Computed values

* Mg31BeSe32 in P-43m, element: Be: r2SCAN, harmonic lowest zone-centre optical mode frequency calculated with r2SCAN (negative if imaginary) 58 cm-1, highest Γ-point phonon frequency without LO-TO splitting (r2SCAN) 418 cm-1, DFT (r2SCAN) frequency of the lowest-lying period-doubling lattice mode (imaginary taken as negative) 43 cm-1, phonon ω_min (r2SCAN, negative if imaginary, else 0) 0 cm-1, phonon cutoff frequency from r2SCAN 423 cm-1, mean phonon wavenumber at the r²SCAN level 194 cm-1
* Rb2Pb4O7 in P-1, element: Rb: r2SCAN, harmonic lowest zone-centre optical mode frequency calculated with r2SCAN (negative if imaginary) 39 cm-1, highest Γ-point phonon frequency without LO-TO splitting (r2SCAN) 554 cm-1, DFT (r2SCAN) frequency of the lowest-lying period-doubling lattice mode (imaginary taken as negative) 17 cm-1, phonon ω_min (r2SCAN, negative if imaginary, else 0) 0 cm-1, phonon cutoff frequency from r2SCAN 559 cm-1, mean phonon wavenumber at the r²SCAN level 238 cm-1
* Fe6WO12 in R-3: harmonic phonons (r2SCAN, with PBEsol+U's Born charges) lowest zone-centre optical mode frequency calculated with r2SCAN (negative if imaginary) 126 cm-1, highest Γ-point phonon frequency without LO-TO splitting (r2SCAN) 827 cm-1, DFT (r2SCAN) frequency of the lowest-lying period-doubling lattice mode (imaginary taken as negative) 79 cm-1, phonon ω_min (r2SCAN, negative if imaginary, else 0) 0 cm-1, phonon cutoff frequency from r2SCAN 832 cm-1, mean phonon wavenumber at the r²SCAN level 354 cm-1
* NaCa2N in P-3m1: r2SCAN+rVV10, harmonic lowest zone-centre optical mode frequency calculated with r2SCAN (negative if imaginary) 37 cm-1, highest Γ-point phonon frequency without LO-TO splitting (r2SCAN) 401 cm-1, DFT (r2SCAN) frequency of the lowest-lying period-doubling lattice mode (imaginary taken as negative) 16 cm-1, phonon ω_min (r2SCAN, negative if imaginary, else 0) 0 cm-1, phonon cutoff frequency from r2SCAN 475 cm-1, mean phonon wavenumber at the r²SCAN level 211 cm-1